NbRuFeIn (space group F-43m) by DFT (r2SCAN) => Hill-averaged shear modulus GH 107.9 GPa, E_Hill 277.6 GPa, C11 349.3 GPa, C12 150.5 GPa, C44 113.9 GPa
Cd5Zn2S6Se (space group R3m) by Stillinger-Weber (force field) => Hill-averaged shear modulus GH 39.97 GPa, E_Hill 100.4 GPa, C11 125.6 GPa, C12 40.60 GPa, C13 38.22 GPa, C33 129.8 GPa
Sr4Bi2O (space group I4mm) by DFT (PBEsol) => Hill-averaged shear modulus GH 25.17 GPa, E_Hill 61.89 GPa, C11 83.71 GPa, C12 22.00 GPa, C13 22.12 GPa
YAg5 (space group F-43m) by MACE-MPA-0 (machine-learned potential) => Hill-averaged shear modulus GH 31.05 GPa, E_Hill 82.57 GPa, C11 112.2 GPa, C12 64.94 GPa, C44 37.29 GPa, VRH Poisson's ratio 0.329
Hg2ZnSeTe2 (space group P3m1) by vdW-DF => Hill-averaged shear modulus GH 10.87 GPa, E_Hill 29.73 GPa, C11 53.67 GPa, C12 31.16 GPa, C13 25.59 GPa, C33 64.06 GPa
In4PSb3 (space group P-4m2) by PET-OMat-S+D3(BJ) (machine-learned potential) => Hill-averaged shear modulus GH 20.07 GPa, E_Hill 52.36 GPa, C11 77.52 GPa, C12 22.02 GPa, C13 35.36 GPa, C33 61.07 GPa
Mg3InN (space group Pm-3m) by PET-OMAD-S (machine-learned potential) => Hill-averaged shear modulus GH 41.45 GPa, E_Hill 103.4 GPa, C11 107.3 GPa, C12 48.88 GPa, C44 52.42 GPa, VRH Poisson's ratio 0.248
Co6PtNi5 (space group Immm) by EAM (force field) => Hill-averaged shear modulus GH 68.25 GPa, E_Hill 182.1 GPa, VRH Poisson's ratio 0.334, vL (polycrystal) 5.137 km s⁻¹, isotropic aggregate VS 2.563 km s⁻¹, Debye temperature derived from elastic moduli 382.4 K
Mo2CrMn (space group Fm-3m) by MACE-MPA-0 (machine-learned potential) => Hill-averaged shear modulus GH 111.2 GPa, E_Hill 292.2 GPa, C11 410.0 GPa, C12 188.1 GPa, C44 111.3 GPa, VRH Poisson's ratio 0.314
CsRbMgFeH6 (space group P3m1) by DFT (PBEsol) => Hill-averaged shear modulus GH 12.96 GPa, E_Hill 32.44 GPa, C11 35.58 GPa, C12 14.29 GPa, C13 -0.50 GPa
ZnAl2SiN4 (space group I-42m), constrained to the ZnAl2GeN4 lattice by DFT (PBEsol) => Hill-averaged shear modulus GH 117.0 GPa, E_Hill 284.9 GPa, C11 261.5 GPa, C12 118.1 GPa, C13 121.6 GPa
AuNiPd2 (space group P3m1) by PET-OMat-S (machine-learned potential) => Hill-averaged shear modulus GH 42.19 GPa, E_Hill 116.4 GPa, C11 217.0 GPa, C12 143.6 GPa, C13 119.7 GPa, C33 246.5 GPa
SrPdZnAs2 (space group I-4m2) by PET-MAD-S 1.6 (machine-learned potential) => Hill-averaged shear modulus GH 20.07 GPa, E_Hill 54.80 GPa, C11 119.7 GPa, C12 40.15 GPa, C13 54.17 GPa, C33 80.02 GPa
ScNbN2 (space group R3m) by PET-MAD-S 1.6 (machine-learned potential) => Hill-averaged shear modulus GH 181.7 GPa, E_Hill 436.5 GPa, C11 490.3 GPa, C12 117.1 GPa, C13 106.5 GPa, C33 551.8 GPa
Cr2Co2NiPt3 (space group Fmmm) by PET-OMat-S (machine-learned potential) => Hill-averaged shear modulus GH 112.0 GPa, E_Hill 279.3 GPa, ω_max(Γ) of the simulation cell 263.7 cm^-1, ΔE_mix vs. P4/mmm CrCoPt2 and P4/mmm CrCoNi2 4.012 meV atom⁻¹, VRH Poisson's ratio 0.246, vL (polycrystal) 4.935 km s⁻¹
CsPbTlCl6 (space group P312) by DFT (PBEsol) => Hill-averaged shear modulus GH 3.55 GPa, E_Hill 9.70 GPa, C11 21.94 GPa, C12 15.65 GPa, C13 8.96 GPa